DFT results

- GaSn2Bi (P4/mmm), 119Sn Mössbauer spectrum: r2SCAN+rVV10 Sn isomer shift relative to CaSnO3 or SnO2 2.96 mm/s, QS(Sn) -0.26 mm/s, EFG Vzz (Sn) 2.81 ×10²¹ V/m², EFG asymmetry parameter η at the Sn site 0.87